Calculated properties

We ran DFT (PBEsol) on orthorhombic CuSe$_{2}$ and found that its unit cell volume (6 atoms) is 113.5 Å³.
When NiWP (P-62m, hexagonal) is calculated with DFT (PBE), the unit cell volume is 112.0 Å³ and the number of atoms in the cell is 9.
We ran DFT (r2SCAN) on Sc$_{4}$Ga$_{2}$N$_{3}$P$_{3}$ (P3m1, trigonal) and found that its unit cell volume is 215.6 Å³ and its number of formula units Z is 1.
When Zn$_{2}$HgBa (R3m, rhombohedral) is calculated with HISS, the unit cell volume (hexagonal axes, 12 atoms) is 327.9 Å³ and the volume per atom is 27.33 Å³.
We ran rVV10 on Sb2AsBi9 (P1) and found that its unit cell volume is 428.2 Å³ and its number of formula units Z is 1.
We ran r2SCAN+rVV10 on Os$_{4}$Te$_{3}$Se$_{5}$ (R3, rhombohedral) and found that its unit cell volume (hexagonal axes, 36 atoms) is 694.8 Å³ and its volume per atom is 19.30 Å³.
When TlZnAs$_{3}$O$_{6}$ (R3, rhombohedral) is calculated with MACE-MPA-0 (machine-learned potential), the unit cell volume (hexagonal axes, Z = 3) is 626.3 Å³.
When ZnMgTe$_{2}$ (Pmc2$_{1}$, orthorhombic) is calculated with DFT (LDA), the unit cell volume is 241.1 Å³ and the number of atoms in the cell is 8.
We ran hybrid DFT (HSE06) on half-Heusler SnPdZr and found that its unit cell volume is 254.5 Å³, its number of atoms in the cell is 12 and its volume per atom is 21.21 Å³.
We ran DFT (LDA) on VI$_{3}$ (C2/m, monoclinic) and found that its unit cell volume (Z = 4) is 515.5 Å³.
When Ga$_{2}$Sc$_{3}$Y$_{2}$N$_{7}$ (I4mm, tetragonal) is calculated with DFT (PBEsol), the unit cell volume (28 atoms) is 332.3 Å³.
We ran DFT (PBEsol) on AgAuS (Cmcm) and found that its unit cell volume (12 atoms) is 238.7 Å³.
We ran r2SCAN+rVV10 on KSr2AcS4 (P2/m) and found that its unit cell volume is 227.2 Å³ and its number of formula units Z is 1.
When PbSr$_{3}$O$_{4}$ (Fmm2, orthorhombic) is calculated with DFT (r2SCAN), the unit cell volume (Z = 4) is 558.4 Å³ and the volume per atom is 17.45 Å³.
We ran MACE-MPA-0 (machine-learned potential) on La$_{4}$N$_{2}$O (R-3m, rhombohedral) and found that its unit cell volume (hexagonal axes) is 440.4 Å³ and its number of atoms in the cell is 21.
We ran hybrid DFT (HSE06) on Bi$_{4}$Mg$_{4}$CaBa (Cmme, orthorhombic) and found that its unit cell volume is 1241 Å³ and its number of formula units Z is 4.